Cs₂Mo₉Te₁₀ (No. 148); r²SCAN; bulk modulus 27 GPa
GdCuO₂ (No. 194); r²SCAN; bulk modulus 123 GPa
YPb₂BiO₆ (No. 12); PBEsol; bulk modulus 121 GPa
Zr₄TiVN₆ (No. 156); SevenNet-0 (machine-learned potential); bulk modulus 255 GPa
Sc2Te3 (R-3); r2SCAN+rVV10; bulk modulus 42 GPa
BeZnSi₂Sb₄ (No. 82); PET-OMat-S (machine-learned potential); bulk modulus 55 GPa
Ti₂Co₄InAl (No. 123); MACE-MPA-0 (machine-learned potential); bulk modulus 158 GPa
DySbTe₂Se (No. 160); r2SCAN+rVV10; bulk modulus 37 GPa